DFT results

When Sc4GaN5 (R-3m) is calculated with SevenNet-l3i5+D3(BJ) (machine-learned potential), the volume of the unit cell (hexagonal axes, 30 atoms) is 326.6 Å³.
We ran PET-OMat-S (machine-learned potential) on ZrNb2Ti3Ge2Si (Amm2) and found that its cell volume (18 atoms) is 304.4 Å³.